r2SCAN meta-GGA run on Au6In2Si (R-3m) finished: volume-normalised absorption cross-section of a small spherical particle in water over 400–700 nm = 16 μm²/μm³, volume-normalised absorption cross-section of a small spherical particle in water over 700–1350 nm = 2.8 μm²/μm³
r2SCAN meta-GGA run on LaAcNi2Sb2 (P-3m1) finished: volume-normalised absorption cross-section of a small spherical particle in water over 400–700 nm = 16 μm²/μm³, volume-normalised absorption cross-section of a small spherical particle in water over 700–1350 nm = 5.8 μm²/μm³
r2SCAN meta-GGA run on Ta4Nb5Rh (P4/mmm) finished: volume-normalised absorption cross-section of a small spherical particle in water over 400–700 nm = 15 μm²/μm³, volume-normalised absorption cross-section of a small spherical particle in water over 700–1350 nm = 3.3 μm²/μm³
r2SCAN meta-GGA run on CaCu3Sn2 (C2/m) finished: volume-normalised absorption cross-section of a small spherical particle in water over 400–700 nm = 19 μm²/μm³, volume-normalised absorption cross-section of a small spherical particle in water over 700–1350 nm = 6.6 μm²/μm³
r2SCAN meta-GGA run on Ti4RhZn (P4/mmm) finished: volume-normalised absorption cross-section of a small spherical particle in water over 400–700 nm = 14 μm²/μm³, volume-normalised absorption cross-section of a small spherical particle in water over 700–1350 nm = 4.0 μm²/μm³
r2SCAN meta-GGA run on Ta5Mo4Mn (P4/mmm) finished: volume-normalised absorption cross-section of a small spherical particle in water over 400–700 nm = 12 μm²/μm³, volume-normalised absorption cross-section of a small spherical particle in water over 700–1350 nm = 4.6 μm²/μm³
r2SCAN meta-GGA run on ScPd7P2 (I4/mmm) finished: volume-normalised absorption cross-section of a small spherical particle in water over 400–700 nm = 15 μm²/μm³, volume-normalised absorption cross-section of a small spherical particle in water over 700–1350 nm = 4.6 μm²/μm³
r2SCAN meta-GGA run on Y2AgZn5 (Cmcm) finished: volume-normalised absorption cross-section of a small spherical particle in water over 400–700 nm = 26 μm²/μm³, volume-normalised absorption cross-section of a small spherical particle in water over 700–1350 nm = 3.6 μm²/μm³
r2SCAN meta-GGA run on HfTi2Ni2 (P4/mbm) finished: volume-normalised absorption cross-section of a small spherical particle in water over 400–700 nm = 14 μm²/μm³, volume-normalised absorption cross-section of a small spherical particle in water over 700–1350 nm = 3.9 μm²/μm³
r2SCAN meta-GGA run on YbIrGe (Pnma) finished: volume-normalised absorption cross-section of a small spherical particle in water over 400–700 nm = 16 μm²/μm³, volume-normalised absorption cross-section of a small spherical particle in water over 700–1350 nm = 6.0 μm²/μm³
r2SCAN meta-GGA run on SrCa2Ag2Ge2 (R-3m) finished: volume-normalised absorption cross-section of a small spherical particle in water over 400–700 nm = 11 μm²/μm³, volume-normalised absorption cross-section of a small spherical particle in water over 700–1350 nm = 2.7 μm²/μm³
r2SCAN meta-GGA run on PtAg2 (P-3m1) finished: volume-normalised absorption cross-section of a small spherical particle in water over 400–700 nm = 24 μm²/μm³, volume-normalised absorption cross-section of a small spherical particle in water over 700–1350 nm = 3.4 μm²/μm³
r2SCAN meta-GGA run on Pt2AuB (R3m) finished: volume-normalised absorption cross-section of a small spherical particle in water over 400–700 nm = 19 μm²/μm³, volume-normalised absorption cross-section of a small spherical particle in water over 700–1350 nm = 4.9 μm²/μm³
r2SCAN meta-GGA run on Y2Pd3CuSi4 (P-4m2) finished: volume-normalised absorption cross-section of a small spherical particle in water over 400–700 nm = 23 μm²/μm³, volume-normalised absorption cross-section of a small spherical particle in water over 700–1350 nm = 7.0 μm²/μm³
r2SCAN meta-GGA run on ScMgCo4 (F-43m) finished: volume-normalised absorption cross-section of a small spherical particle in water over 400–700 nm = 17 μm²/μm³, volume-normalised absorption cross-section of a small spherical particle in water over 700–1350 nm = 3.8 μm²/μm³
r2SCAN meta-GGA run on Mg2IrPd (P4/mmm) finished: volume-normalised absorption cross-section of a small spherical particle in water over 400–700 nm = 20 μm²/μm³, volume-normalised absorption cross-section of a small spherical particle in water over 700–1350 nm = 4.7 μm²/μm³
r2SCAN meta-GGA run on Y2RuPdAl4 (Amm2) finished: volume-normalised absorption cross-section of a small spherical particle in water over 400–700 nm = 19 μm²/μm³, volume-normalised absorption cross-section of a small spherical particle in water over 700–1350 nm = 5.9 μm²/μm³
r2SCAN meta-GGA run on Y5Ag4Zn (P4/mmm) finished: volume-normalised absorption cross-section of a small spherical particle in water over 400–700 nm = 30 μm²/μm³, volume-normalised absorption cross-section of a small spherical particle in water over 700–1350 nm = 8.1 μm²/μm³
r2SCAN meta-GGA run on ScSi (scandium monosilicide) (Cmcm) finished: volume-normalised absorption cross-section of a small spherical particle in water over 400–700 nm = 14 μm²/μm³, volume-normalised absorption cross-section of a small spherical particle in water over 700–1350 nm = 7.2 μm²/μm³
r2SCAN meta-GGA run on YZr2Ir2In3 (Amm2) finished: volume-normalised absorption cross-section of a small spherical particle in water over 400–700 nm = 14 μm²/μm³, volume-normalised absorption cross-section of a small spherical particle in water over 700–1350 nm = 4.3 μm²/μm³
r2SCAN meta-GGA run on Ba10Ge7O3 (P-6m2) finished: volume-normalised absorption cross-section of a small spherical particle in water over 400–700 nm = 13 μm²/μm³, volume-normalised absorption cross-section of a small spherical particle in water over 700–1350 nm = 8.0 μm²/μm³
r2SCAN meta-GGA run on AgAu2Bi2 (P4/mbm) finished: volume-normalised absorption cross-section of a small spherical particle in water over 400–700 nm = 12 μm²/μm³, volume-normalised absorption cross-section of a small spherical particle in water over 700–1350 nm = 3.6 μm²/μm³
r2SCAN meta-GGA run on YPd2Ga3 (Cmcm) finished: volume-normalised absorption cross-section of a small spherical particle in water over 400–700 nm = 17 μm²/μm³, volume-normalised absorption cross-section of a small spherical particle in water over 700–1350 nm = 5.8 μm²/μm³
r2SCAN meta-GGA run on Y2Pt3AgAl4 (P-4m2) finished: volume-normalised absorption cross-section of a small spherical particle in water over 400–700 nm = 30 μm²/μm³, volume-normalised absorption cross-section of a small spherical particle in water over 700–1350 nm = 4.8 μm²/μm³
r2SCAN meta-GGA run on Sc4CCl5 (C2/m) finished: volume-normalised absorption cross-section of a small spherical particle in water over 400–700 nm = 21 μm²/μm³, volume-normalised absorption cross-section of a small spherical particle in water over 700–1350 nm = 11 μm²/μm³
r2SCAN meta-GGA run on Ca5YPd6 (Cmmm) finished: volume-normalised absorption cross-section of a small spherical particle in water over 400–700 nm = 37 μm²/μm³, volume-normalised absorption cross-section of a small spherical particle in water over 700–1350 nm = 3.6 μm²/μm³
r2SCAN meta-GGA run on NaPtF6 (R-3) finished: volume-normalised absorption cross-section of a small spherical particle in water over 400–700 nm = 11 μm²/μm³, volume-normalised absorption cross-section of a small spherical particle in water over 700–1350 nm = 0.02 μm²/μm³
r2SCAN meta-GGA run on La3Cu2Au (P-3m1) finished: volume-normalised absorption cross-section of a small spherical particle in water over 400–700 nm = 25 μm²/μm³, volume-normalised absorption cross-section of a small spherical particle in water over 700–1350 nm = 7.7 μm²/μm³
r2SCAN meta-GGA run on V2CoPd (P4/mmm) finished: volume-normalised absorption cross-section of a small spherical particle in water over 400–700 nm = 10 μm²/μm³, volume-normalised absorption cross-section of a small spherical particle in water over 700–1350 nm = 3.5 μm²/μm³
r2SCAN meta-GGA run on Nb3CTe3 (P2_1/m) finished: volume-normalised absorption cross-section of a small spherical particle in water over 400–700 nm = 14 μm²/μm³, volume-normalised absorption cross-section of a small spherical particle in water over 700–1350 nm = 6.1 μm²/μm³
r2SCAN meta-GGA run on IrInSn2 (Cmcm) finished: volume-normalised absorption cross-section of a small spherical particle in water over 400–700 nm = 9.9 μm²/μm³, volume-normalised absorption cross-section of a small spherical particle in water over 700–1350 nm = 3.3 μm²/μm³
r²SCAN+rVV10 run on BaHf4Se8 (R-3m) finished: volume-normalised absorption cross-section of a small spherical particle in water over 400–700 nm = 12 μm²/μm³, volume-normalised absorption cross-section of a small spherical particle in water over 700–1350 nm = 12 μm²/μm³